First-principles data

Formula & Space group & System & Method & Result \\
\hline
Al3V2 & P4/m & - & PBEsol & lowest optical-branch frequency at the BZ center (negative for an imaginary mode) 160.6 cm⁻¹; phonon-limited in-plane resistivity ρab at room temperature 43.82 μΩ·cm; phonon-limited resistivity along the c axis at room temperature 32.56 μΩ·cm; electron-phonon interaction constant lambda 0.393; electronic mean free path ℓ at room temperature 3.740 nm \\
VYOSe2 & C2/m & - & r2SCAN & lowest optical-branch frequency at the BZ center (negative for an imaginary mode) 75.25 cm⁻¹ \\
In5P2Sb3 & Imm2 & - & r2SCAN & lowest optical-branch frequency at the BZ center (negative for an imaginary mode) 38.89 cm⁻¹; orientation-averaged phonon thermal conductivity at room temperature 11.32 W m⁻¹ K⁻¹; average lattice thermal conductivity of the isotopically pure crystal at room temperature 11.36 W m⁻¹ K⁻¹ \\
PdNa2C2 & P-3m1 & - & PBEsol & lowest optical-branch frequency at the BZ center (negative for an imaginary mode) 87.28 cm⁻¹; orientation-averaged phonon thermal conductivity at room temperature 5.365 W m⁻¹ K⁻¹; κ_lat ⊥ c at room temperature 1.812 W m⁻¹ K⁻¹; phonon thermal conductivity along the c-axis at room temperature 12.47 W m⁻¹ K⁻¹; average lattice thermal conductivity of the isotopically pure crystal at room temperature 5.452 W m⁻¹ K⁻¹ \\
Cu2AlBSe4 & I-4 & +1.5% uniaxial strain along [001] & r2SCAN & lowest optical-branch frequency at the BZ center (negative for an imaginary mode) 70.88 cm⁻¹ \\
CdPb4Se5 & R-3m & - & r2SCAN & lowest optical-branch frequency at the BZ center (negative for an imaginary mode) 31.50 cm⁻¹ \\
K2CdSnS4 & I-4 & at 2 GPa & r2SCAN+D3(BJ)-ATM & lowest optical-branch frequency at the BZ center (negative for an imaginary mode) 56.83 cm⁻¹; average ε∞ 4.432; polarization-averaged long-wavelength refractive index 2.105; optical birefringence (extraordinary minus ordinary) -0.131 \\
ThSe2Cl2 & C2/m & under biaxial strain of +3% in the (001) plane & r2SCAN+D3(BJ) & lowest optical-branch frequency at the BZ center (negative for an imaginary mode) 28.34 cm⁻¹ \\
Cd3HgS2Se2 & Pmm2 & - & MACE-MPA-0 (machine-learned potential) & lowest optical-branch frequency at the BZ center (negative for an imaginary mode) 22.16 cm⁻¹ \\
Ga2AlAs2Sb5 & R3m & - & MACE-MPA-0 (machine-learned potential) & lowest optical-branch frequency at the BZ center (negative for an imaginary mode) 28.53 cm⁻¹ \\
V2Sr3O6 & I4/mmm & - & r2SCAN & lowest optical-branch frequency at the BZ center (negative for an imaginary mode) 90.40 cm⁻¹ \\
L12 CuAu3 & - & -4.5% [111] uniaxial strain, lateral dimensions fixed & PET-OMAD-S (machine-learned potential) & lowest optical-branch frequency at the BZ center (negative for an imaginary mode) 92.39 cm⁻¹ \\
In3Ga2P3Sb2 & R3m & - & PBEsol & lowest optical-branch frequency at the BZ center (negative for an imaginary mode) 24.00 cm⁻¹ \\
Pb3SSe2 & P-3m1 & - & PET-MAD-S 1.6 (machine-learned potential) & lowest optical-branch frequency at the BZ center (negative for an imaginary mode) 39.78 cm⁻¹ \\
InPd3Pt4 & I4/mmm & at the lattice parameters of Pt4Pd3Al & PBEsol & lowest optical-branch frequency at the BZ center (negative for an imaginary mode) 85.84 cm⁻¹ \\
AlPdNiIn & F-43m & - & SevenNet-l3i5 (machine-learned potential) & lowest optical-branch frequency at the BZ center (negative for an imaginary mode) 94.90 cm⁻¹ \\